Crystal, Method, Remark, Kubo-Greenwood resistivity at 300 K [μΩ cm]
a-W0.6Si0.2N0.2, r2SCAN meta-GGA, a learned potential made the glass, 231